Simulation summary

compound & symmetry & functional & unit cell volume (10 atoms) [Å³] \\
\hline
Ba2O6SnTi & P4/mmm, #123 & DFT-PBEsol & 132.7 \\